First-principles data

Ra2GaNbO6 (Fm-3m) / DD-r²SCANH with spin-orbit coupling / calculated band gap 5.25 eV
monoclinic LuAgCu4S4 (P2/c, No. 13) / DD-r²SCANH with spin-orbit coupling / calculated band gap 1.72 eV
tetragonal Li2PbSiO4 (I-42m, No. 121) / HSE06 / calculated band gap 4.43 eV
orthorhombic ZrSnSe4 (Cmc21, No. 36) / HSE06 / calculated band gap 1.03 eV
BeSiO3 (Ibam) / HSE06 / calculated band gap 7.55 eV
tetragonal Ga2AlPSb2 (I-4m2, No. 119) / HSE06@PBE / calculated band gap 1.12 eV
Na2PbP4O12 (I4/mcm) / r2SCAN / calculated band gap 5.77 eV
K3LiO2 (Pn-3m), at 8 GPa / HSE06 / calculated band gap 3.46 eV
cubic NiCu3 (Pm-3m, No. 221) / r2SCAN / calculated band gap 0.00 eV [measured: Cu0.75Ni0.25 (alloy, Fm-3m): band gap 0 eV (metallic, no gap)]
LiCa4(BO3)3 (Cc) / HSE06 / calculated band gap 5.96 eV
trigonal K3Sn2O3Br (P-3m1, No. 164) / an optimally tuned hybrid with spin-orbit coupling / calculated band gap 4.09 eV
2H-AuAlO2 (P63/mmc, No. 194) / r2SCAN / calculated band gap 0.97 eV